DFT results

compound & space group & functional & remark & semilocal Eg(surface)/Eg(bulk) [%] \\
\hline
Ge₄Se₃S & Pmn2₁ & derived from a search for surface states (r2SCAN) & may differ on a face or cut of like energy; the crystal distorts in a learned potential & 100 \\